Calculated properties

crystal; space group; theory; result
La2Au2Zn4InGa; C222; GGA-PBEsol; volume 20.2 Å³/atom
Hf1 K2 Mg1 Te4; P2/m; r2SCAN+rVV10; "energy above hull 4 meV/atom; cohesive energy 3.68 eV/atom; density 5.14 g/cm³; formation energy with spin-orbit coupling -1.131 eV/atom"